1. In2GaAlP4 in P3m1, no. 156: PBE unit cell volume (8 atoms) 188.5 Å³
2. TaRuRhGa in F-43m, no. 216: r2SCAN volume of the unit cell 235.5 Å³, number of atoms in the cell 16, volume per atom 14.72 Å³